Within PBEsol, at 300 K with vibrations, titanium nitride (Ti4N3) in Pm-3m, no. 221 is found to have a PBEsol volume at 300 K including vibrational effects of 10.59 A^3/atom.